Calculated properties

| crystal | symmetry | theory | result | experimental value |
|---|---|---|---|---|
| CaCuF6 | P-1 | r2SCAN meta-GGA | energy above hull 60 meV/atom; cohesive energy 3.78 eV/atom; density 3.59 g/cm³ | - |
| Ac2ONI | I-4m2 | r2SCAN+rVV10 | energy above hull 0.0 meV/atom; cohesive energy 5.81 eV/atom; density 7.70 g/cm³; formation energy with spin-orbit coupling -2.445 eV/atom | - |
| CaYb2SbBr3 | P4/mmm | r2SCAN+rVV10 | energy above hull 31 meV/atom; cohesive energy 3.85 eV/atom; density 5.70 g/cm³; formation energy with spin-orbit coupling -1.830 eV/atom | - |
| C8H12N2O8Zn | P2_1/c | r2SCAN+rVV10 | energy above hull 201 meV/atom; cohesive energy 4.63 eV/atom; density 1.96 g/cm³ | - |
| Rb2HgB9Se9 | P-1 | r2SCAN meta-GGA | energy above hull 0.0 meV/atom; cohesive energy 4.35 eV/atom; density 3.81 g/cm³; formation energy with spin-orbit coupling -0.518 eV/atom | - |
| V2O3F | Amm2 | r2SCAN+U | energy above hull 3 meV/atom; density 4.43 g/cm³ | V2O3F (rutile, P42/mnm): density = 4.57 g/cm³ (X-ray density, X-ray cell) |
| CrO(PO4) | P4/n | r2SCAN+U+rVV10 | energy above hull 37 meV/atom; density 3.55 g/cm³ | - |
| LaAuO | P4/nmm | r2SCAN meta-GGA | energy above hull 0.0 meV/atom; cohesive energy 5.80 eV/atom; density 9.42 g/cm³; formation energy with spin-orbit coupling -2.381 eV/atom | - |
| KLaTiS4 | P21/m | r2SCAN+rVV10 | energy above hull 21 meV/atom; cohesive energy 5.10 eV/atom; density 3.15 g/cm³ | - |
| Ca10AlTi8NbSi10O50 | P-1 | r2SCAN meta-GGA | energy above hull 2 meV/atom; cohesive energy 6.52 eV/atom; density 3.58 g/cm³ | - |
| MgNiMnF6 | P-31c | r2SCAN+U | energy above hull 15 meV/atom; density 4.01 g/cm³ | - |
| K2Na3At5 | C2/m | r2SCAN+rVV10 | energy above hull 32 meV/atom; density 4.86 g/cm³; formation energy with spin-orbit coupling -1.208 eV/atom | - |
| KRuTeO6 | P312 | r2SCAN meta-GGA | energy above hull 0.0 meV/atom; cohesive energy 4.23 eV/atom; density 4.33 g/cm³; formation energy with spin-orbit coupling -1.280 eV/atom | - |
| Ba2CoNbO6 | I4/mmm | r2SCAN+U | energy above hull 27 meV/atom; density 6.51 g/cm³ | - |
| Ca3VBr8 | R-3m | r2SCAN+U+rVV10 | energy above hull 17 meV/atom; density 3.66 g/cm³ | - |
| C8H12B2N4O5 | P2_12_12 | r2SCAN+rVV10 | energy above hull 228 meV/atom; cohesive energy 4.94 eV/atom; density 1.61 g/cm³ | - |